{"formula": "rhombohedral MgNiO2", "sg": "R-3m", "xc": "r2SCAN+U", "remark": "without LO-TO splitting", "top zone-centre optical mode [cm-1]": 569}
{"formula": "monoclinic Ga2O4Sr", "sg": "P21", "case": "gallium monovacancy, 2a (0.29, 0.33, 0.81)", "xc": "r2SCAN with HSE06 band edges", "trap level Et − Ev (3+/2+) [eV]": 0.41, "trap depth Ec − Et (3+/2+) [eV]": 4.40, "trap level Et − Ev (2+/+) [eV]": 1.38, "trap depth Ec − Et (2+/+) [eV]": 3.43, "trap level Et − Ev (+/0) [eV]": 1.76, "trap depth Ec − Et (+/0) [eV]": 3.05}
{"formula": "tetragonal As2Ba3InLiO5Sc2 (001)", "sg": "I-4m2", "xc": "r²SCAN", "remark": "may be polar", "surface energy per unit area [J/m²]": 1.0}
{"formula": "trigonal In2NbTi3", "sg": "P-3m1", "xc": "r²SCAN", "reflectance dip wavelength [nm]": 410, "reflectivity at the dip [%]": 46}
{"formula": "hexagonal SZn (10-10)", "sg": "P63mc", "case": "terminated by Zn7S7 over Zn6S6", "xc": "r²SCAN", "filled surface-state position with respect to the VB maximum [eV]": 1.88, "mean tensile surface stress (τ11 + τ22)/2 [N/m]": -0.2}
{"formula": "YIr2Ga5", "sg": "Immm", "xc": "r²SCAN", "product of resistivity and electron mean free path along the least favourable axis [×10⁻¹⁶ Ω m²]": 19.4}
{"formula": "monoclinic C18CuK4N18O18Rb13", "sg": "C2", "xc": "HSE", "calculated Eg (direct) [eV]": 4.90, "bandgap calculated with spin–orbit coupling (SOC) [eV]": 4.86}
{"formula": "(SiO2)0.758(Li2O)0.155(B2O3)0.087 glass", "xc": "r2SCAN+rVV10", "remark": "a learned potential made the glass", "electronic dielectric constant": 2.28, "ε(0)": 5.08}